DFT results

Crystal  Space group  Theory  Result
Na3GaCr2O6  C2/m  r2SCAN+U  Neel temperature 10 K; mean field temperature 34 K; Curie Weiss temperature -56 K; magnon bandwidth 5.1 meV; fastest magnon speed 2.4 km/s
PbOsF6  P-1  r²SCAN  Neel temperature 2.3 K; mean field temperature 3.8 K; Curie Weiss temperature 0.27 K; magnon bandwidth 1.6 meV; fastest magnon speed 0.46 km/s; slowest magnon speed 0.10 km/s
orthorhombic rubidium ferrite  -  r²SCAN  Neel temperature 1010 K; mean field temperature 1590 K; Curie Weiss temperature -1500 K
MnZrSnO6  P42nm  r2SCAN+U  Neel temperature 13 K; mean field temperature 18 K; Curie Weiss temperature 9.8 K; magnon bandwidth 4.9 meV; fastest magnon speed 0.75 km/s
VTe4O12  P1  r²SCAN  Neel temperature 2.0 K; mean field temperature 4.9 K; Curie Weiss temperature -0.86 K; magnon bandwidth 3.6 meV; fastest magnon speed 1.8 km/s
RbGdSe4  P4/nbm  r2SCAN+rVV10  Neel temperature 2.1 K; mean field temperature 8.4 K; Curie Weiss temperature -16 K; magnon bandwidth 0.57 meV; fastest magnon speed 0.23 km/s
BaNb(PO4)2  C2/m  r²SCAN  Neel temperature 4.6 K; mean field temperature 43 K; Curie Weiss temperature -42 K; magnon bandwidth 22 meV; fastest magnon speed 18 km/s
Rb3MnH5  I4/mcm  r²SCAN  Neel temperature 19 K; mean field temperature 42 K; Curie Weiss temperature -59 K; magnon bandwidth 4.3 meV; fastest magnon speed 2.5 km/s; slowest magnon speed 0.25 km/s
BaZnCo2F8  P-1  r2SCAN+U  Neel temperature 5.7 K; mean field temperature 15 K; Curie Weiss temperature 4.8 K; magnon bandwidth 4.5 meV; fastest magnon speed 0.57 km/s; slowest magnon speed 0.18 km/s
NiAl2O4  Imma  r2SCAN+U  Neel temperature 19 K; mean field temperature 33 K; Curie Weiss temperature -17 K; magnon bandwidth 17 meV; fastest magnon speed 4.0 km/s